Computed values

compound, space group, method, remark, result
Mn2Pt2Ni7, C2/m, PET-OMat-S (machine-learned potential), -, conventional cell volume 268.3 Å³; number of formula units Z 2
Fe6PdNi, P4/mmm, EAM (force field), doubtful: it relaxed to a cell whose proportions differ from the given one's by over 8%, conventional cell volume (Z = 1) 95.95 Å³
BeZn3Te4, I-42m, DFT (PBEsol), -, conventional cell volume (16 atoms) 420.8 Å³
B3N2P, Fmm2, GFN1-xTB (tight binding), -, conventional cell volume (Z = 4) 278.3 Å³
Mo2AsS2, P2_1/m, PET-OMAD-S (machine-learned potential), -, conventional cell volume (Z = 2) 166.1 Å³
Al, R-3m, MACE-MPA-0 (machine-learned potential), -, conventional cell volume (hexagonal axes) 49.41 Å³; number of atoms in the cell 3; volume per atom 16.47 Å³
KCrSeTe, R3m, DFT (PBEsol), -, conventional cell volume (hexagonal axes) 304.3 Å³; number of atoms in the cell 12
MgAlIn2, F222, r2SCAN meta-GGA, -, conventional cell volume (16 atoms) 350.9 Å³
InGa4AlN6, P3, GFN1-xTB (tight binding), -, conventional cell volume (12 atoms) 161.1 Å³; volume per atom 13.43 Å³
CdLu3N, Pm-3m, r2SCAN meta-GGA, -, conventional cell volume (5 atoms) 101.8 Å³
InN, -, RPBE, -, conventional cell volume 65.54 Å³; number of atoms in the cell 4
LiSrBS3, Pnma, r2SCAN+rVV10, -, conventional cell volume (24 atoms) 477.6 Å³
Sr2Ag2NiO2Se2, I4/mmm, r2SCAN meta-GGA, -, conventional cell volume 325.7 Å³; number of atoms in the cell 18; volume per atom 18.09 Å³
Fe2CoPtNi2, P4mm, r2SCAN+rVV10, -, conventional cell volume 71.17 Å³; number of atoms in the cell 6
2H-Si0.5Ge0.5, -, GFN1-xTB (tight binding), -, conventional cell volume 92.63 Å³; number of atoms in the cell 4
Pb2FeNbO6, Fm-3m, r2SCAN meta-GGA, not the ground state; doubtful: two programs disagree under PBEsol, conventional cell volume 511.9 Å³; number of atoms in the cell 40
C20H28Cl2O4, P2_1/c, HSE06+D3(BJ), -, conventional cell volume 994.6 Å³; number of atoms in the cell 108; volume per atom 9.209 Å³
LaRh, Fm-3m, r2SCAN meta-GGA, -, conventional cell volume (Z = 4) 197.5 Å³
Ti20Al12N13, P3m1, r2SCAN meta-GGA, -, conventional cell volume (45 atoms) 571.5 Å³
Ag10SbPS8, Cm, SevenNet-0 (machine-learned potential), -, conventional cell volume 902.2 Å³; number of atoms in the cell 40; volume per atom 22.55 Å³
RbMnSe2, I-4m2, r2SCAN+rVV10, -, conventional cell volume 221.4 Å³; number of formula units Z 2; volume per atom 27.68 Å³
hexagonal close-packed Zr, -, CHGNet 0.3.0 (machine-learned potential), -, conventional cell volume 46.91 Å³; number of atoms in the cell 2
Sc4SeTe2, R-3m, SevenNet-0 (machine-learned potential), -, "conventional cell volume (hexagonal axes, Z = 3) 506.5 Å³"
eta2-AlCu, -, DFT-LDA, -, conventional cell volume 265.1 Å³; number of formula units Z 10
Hf2GeSiO8, I-4, r2SCAN+D3(BJ), -, conventional cell volume 239.0 Å³; number of atoms in the cell 24; volume per atom 9.956 Å³
La2CrIr3P4, P-4m2, r2SCAN meta-GGA, -, conventional cell volume (Z = 1) 172.5 Å³
Co2NiPt2, Amm2, EAM (force field), -, conventional cell volume 248.3 Å³; number of atoms in the cell 20; volume per atom 12.41 Å³
V4Pd, I4/m, r2SCAN+rVV10, -, conventional cell volume (10 atoms) 133.8 Å³
PtIn3, Cmce, DFT (PBE), -, conventional cell volume (32 atoms) 752.6 Å³
CsInSBr2, Pmc2_1, r2SCAN+rVV10, -, conventional cell volume 343.7 Å³; number of atoms in the cell 10
GaAl4N2As3, R3m, DFT (PBEsol), -, conventional cell volume (hexagonal axes) 527.5 Å³; number of formula units Z 3; volume per atom 17.58 Å³
Ba4AsS3, Pm-3m, PET-MAD-S 1.6 (machine-learned potential), -, conventional cell volume (Z = 1) 272.9 Å³; volume per atom 34.11 Å³